DFT results

According to r2SCAN+rVV10, LaMg₃As₃ (lanthanum magnesium arsenide) (space group R-3) (at a temperature of 600 K) has a third-order force as a percentage of the second-order force for classical thermal displacements of 27, a 4ph percentage of the scattering rate of heat-carrying modes of 6 and a percentage of κ_lat carried by phonon coherences of 9. At the r2SCAN level, SrPt₂Zn₅ intermetallic (space group Immm) shows a Vzz(Sr) of 7.91 ×10²¹ V/m², an asymmetry parameter of the electric field gradient at Sr of 0.12, a magnitude of the Sr quadrupole coupling constant of 58.3 MHz and a highest zero-field quadrupole resonance frequency of the Sr nuclei of 9.71 MHz.